First-principles data

When Mn2AlGa (P4/mmm) (on the lattice of Mn2CuGa) is calculated with PBEsol+DMFT, the largest paramagnetic-state d-shell local moment at long times is 2.303 μB and the maximum instantaneous local moment of a d shell is 2.798 μB.
When the yttrium osmium oxide YOs3O9 (P21/m, no. 11) is calculated with r²SCAN, the m_e* (⊥ bc) is 0.60 m_e, the electron effective mass m_e* along the c direction is 2.0 m_e and the m_e*[010] is 3.5 m_e.
When LiCaPd intermetallic (P4/nmm, no. 129) is calculated with r²SCAN, the crystallographic density D_x is 4.06 g/cc, the energy above the convex hull of competing phases is 27 meV/atom, the energy of cohesion is 3.06 eV atom⁻¹ and the D(E_F) is 0.39 per eV per atom.
We ran r²SCAN+rVV10 on Cu(O2)F (C2221, no. 20) (T = 300 K) and found that its frequency ω at which the normalized cumulative κ_L of 100 nm grains reaches 50% is 94 cm-1 and its frequency ω at which the normalized cumulative κ_L of 100 nm grains reaches 90% is 216 cm-1.
When La on Ca's site in CaSc2S4 (Pnma) is calculated with HSE06, the charge-state transition level (0/+) referenced to the VBM is 2.24 eV and the charge-state transition level (0/+) under the CBM is 0.03 eV.
We ran r²SCAN+rVV10 on NiScAlS4 (P2/m) and found that its crystallographic density D_x is 3.03 g/cc, its energy above the convex hull of competing phases is 49 meV/atom, its energy of cohesion is 4.93 eV atom⁻¹ and its D(E_F) is 0.26 per eV per atom.
When the (001) surface of EuMgPb (Pnma) (ending in Eu over Pb) is calculated with r²SCAN, the local moment on the europium atoms nearest the surface is 6.98 μB.
When TlTaOBr4 (C2, no. 5) is calculated with r²SCAN+rVV10, the effective hole mass along a direction tilted 4° from the c axis is 0.31 m_e, the hole effective mass m_h* at 4° from the (100) normal is 1.4 m_e and the b-axis hole mass m_h,b is 1.9 m_e.
We ran r²SCAN with spin–orbit coupling on NiRh4CuAl2 intermetallic (P4/mmm, no. 123) and found that its spin magnetization μ₀M is 0.26 T.
We ran RPBE on hP12-tungsten diboride (P63/mmc, no. 194) and found that its E_f is -0.33 eV atom⁻¹.
We ran DD-RSH-CAM on In on Te's site in ScInTe3 (Cmc21) (site 4a at 0 0.06 0.75) (remark: further charges may be stable) and found that its charge-state transition level (+/3+) referenced to the VBM is 0.16 eV, its charge-state transition level (+/3+) under the CBM is 1.17 eV, its charge-state transition level (-/+) referenced to the VBM is 0.91 eV and its charge-state transition level (-/+) under the CBM is 0.42 eV.
We ran PBEsol on GeSi5 (P3m1, no. 156) (pressurized to 1 GPa) and found that its volume is 20.2 Å³/atom.